BEEF-vdW predicts that PrNi5 (P6/mmm) has a unit cell volume of 87.42 Å³, a number of atoms in the cell of 6 and a volume per atom of 14.57 Å³.
SevenNet-0 (machine-learned potential) gives BiInNiPd (P4mm, tetragonal) a unit cell volume (4 atoms) of 78.83 Å³.